Simulation summary

crystal & space group & method & result \\
\hline
rhombohedral In3AlSb4 & No. 160 & PBEsol & cell volume V (hexagonal axes) 796.8 Å³; number of formula units Z 3 \\
monoclinic Fe2TiO5 & No. 15 & r2SCAN & cell volume V (32 atoms) 331.5 Å³; volume per atom 10.36 Å³ \\
rhombohedral AlSiSbN4 & No. 146 & r2SCAN & volume of the conventional unit cell (hexagonal axes) 350.5 Å³; number of formula units Z 3; volume per atom 16.69 Å³ \\
monoclinic Ba3Ag2Sb4 & No. 12 & SCAN+rVV10 & unit-cell volume 588.3 Å³; number of formula units Z 2 \\